Calculated properties

formula; symmetry; case; theory; remark; result
orthorhombic Cs2Al2Si3O10; No. 43; -; r2SCAN meta-GGA; signs depend on the cell's orientation; "linear EO (Pockels) coefficient r33 0.86 pm/V; linear EO (Pockels) coefficient r23 -0.50 pm/V; linear EO (Pockels) coefficient r13 0.40 pm/V; linear EO (Pockels) coefficient r42 0.34 pm/V; linear EO (Pockels) coefficient r51 -0.20 pm/V"
orthorhombic Ti5Rh6Zn; No. 71; -; r2SCAN meta-GGA; -; "real part of the dielectric function at 633 nm 6.8; imaginary part of the relative permittivity at 633 nm 18"
Ti3Cr5; Im-3m; -; r2SCAN meta-GGA; doubtful; V/N 14.4 Å3/atom
Co2FeGa (110)/tetragonal BaTiO3 (110) interface; -; -; r2SCAN+rVV10; -; "minimum interfacial distance 1.89 Å; interface dipole 1.01 eV"
trigonal KNaIrF6; No. 149; -; r2SCAN meta-GGA; -; heat of formation -2.37 eV/atom
PtGe2 (110)/Cu3VS4 (110) interface; -; -; r2SCAN+rVV10; this method failed a lab check: work of separation; work of separation (WoS) 0.94 J/m^2
tetragonal CoNiIn2; No. 123; -; r2SCAN meta-GGA; without LO-TO splitting; ω_max(Γ) 191 cm⁻¹
triclinic Cs12Pb11BeBr24Cl12; No. 1; -; r2SCAN meta-GGA; -; "shear modulus μ 7 GPa; Young's modulus 18 GPa"
tetragonal RaFe2Se4; No. 87; -; r2SCAN+rVV10; -; "per-axis rms displacement of Ra atoms from equilibrium at 298 K 0.161 Å; per-axis rms displacement of Fe atoms from equilibrium at 298 K 0.109 Å; per-axis rms displacement of Se atoms from equilibrium at 298 K 0.120 Å"
cubic MgTiFe4; No. 216; -0.5% uniaxial strain parallel to [111]; EAM (force field); -; "strain energy 0.230 meV/atom; applied uniaxial stress (σ > 0 for tension) -1.051 GPa"
triclinic C23H27N3O3S; No. 1; -; r2SCAN+rVV10; -; "occupation n_2p per N atom 3.2; occupied N 2p band center relative to the valence band maximum -5.70 eV; occupation n_3p per S atom 1.5; occupied S 3p band center relative to the valence band maximum -7.35 eV"
trigonal germanium disulfide; No. 152; -1.5% (0001) biaxial strain; r2SCAN meta-GGA; -; "strain energy 2.259 meV/atom; average of the two in-plane principal stresses (tension taken as positive) -1.068 GPa"
monoclinic KZnInP2; No. 12; -; r2SCAN+rVV10 shifted to the HSE06 gap; -; "calculated absorption threshold measured from the band-gap energy 0.13 eV; direct optical absorption onset E_onset at 10 μm⁻¹ 2.73 eV; direct optical absorption coefficient α at λ = 589 nm 3.3 per μm; ideal solar conversion efficiency of a 0.5 micron thick PV cell without phonon-assisted absorption 25.8 %"
rhombohedral InGaAl5Sb7; No. 160; -; DFT (PBEsol); -; heat of formation -0.10 eV/atom
monoclinic Ag2PbI4; No. 12; -; DFT (PBEsol); doubtful; hole effective mass (harmonic mean over directions) 2.248 m₀
Te (10-10)/hexagonal CdSe (11-20); -; -; r2SCAN+rVV10 with HSE06 band edges; -; "band offset VBM(film) − VBM(substrate) 1.26 eV; band offset CBM(film) − CBM(substrate) 0.217 eV"
rhombohedral BaMn(SeO4)2; No. 148; temp. 600 K; r2SCAN+U; -; "a-axis lattice thermal conductivity 1.2 W m⁻¹ K⁻¹; b-axis lattice thermal conductivity 1.2 W m⁻¹ K⁻¹; κL along c 0.98 W m⁻¹ K⁻¹"
hcp technetium; No. 194; -; HSE06 hybrid DFT; -; "elastic stiffness c33 624 GPa; elastic stiffness c44 96.9 GPa; elastic stiffness c66 142 GPa"
ZnSnP2 (100)/cubic CdS (100), lattice match 2; -; -; HSE06 hybrid DFT; not checked against measurements; "band offset VBM(film) − VBM(substrate) 0.73 eV; band offset CBM(film) − CBM(substrate) 0.34 eV"
cubic TiFeRuGe; No. 216; Fe_Ru + Ru_Fe antisite pair, charge: 0; r2SCAN meta-GGA; -; formation energy of a close antisite pair -0.04 eV
rhombohedral Rb3Ac3PuS8; No. 166; -; r2SCAN+rVV10; -; "avg. Bader charge (Rb) 0.82 e; avg. Bader charge (Ac) 2.07 e; avg. Bader charge (Pu) 2.00 e; avg. Bader charge (S) -1.33 e"
a-In0.4O0.6; -; In-site Se, avg. over sites; HSE06 hybrid DFT; "this method failed its lab check; a learned potential made the glass"; "transition level ε(3+/2+) measured from the VBM 1.55 eV; transition level ε(3+/2+) measured down from the CBM 0.57 eV; transition level ε(2+/+) measured from the VBM 0.47 eV; transition level ε(2+/+) measured down from the CBM 1.65 eV; transition level ε(3+/+) measured from the VBM 1.01 eV; transition level ε(3+/+) measured down from the CBM 1.11 eV"
monoclinic In3GaSe2S2; No. 6; -; DFT (PBEsol); -; heat of formation -0.49 eV/atom
Ni2PdPt6; C2/m; -; r2SCAN meta-GGA; -; "bare plasma frequency ωpl 6.03 eV; RMS Fermi velocity 5.10 ×10⁵ m/s; product of electrical resistivity ρ and carrier mean free path λ 7.74 ×10⁻¹⁶ Ω m²; minimum unscreened plasma frequency 3.73 eV; max. plasma freq. 7.34 eV; best-axis ρλ 5.36 ×10⁻¹⁶ Ω m²"